Simulation summary

formula, space group, theory, remark, result, experiment
BaLaMn2O6, P4/mmm, r2SCAN meta-GGA, -, largest atomic moment 2.99 μB; magnetisation 0.69 T; size of the spin polarisation at Fermi level 100 %; lead of parallel spins over the best other order 21 meV per magnetic atom, "saturation moment per atom 0.6 μB (A-site ordered perovskite, tetragonal, in 5 T field, magnetization)"
DyMnO3, Pnma, r2SCAN meta-GGA, 4f moments left out, largest atomic moment 3.23 μB; magnetisation 0.00 T; lead of parallel spins over the best other order -6 meV per magnetic atom, -